{"formula": "inverse Heusler Fe2CoGa", "xc": "r²SCAN, quasi-harmonic to first order, at constant pressure, with the electrons' part, if any", "C_p(300 K) from r2SCAN [J/(mol K)]": 97.2}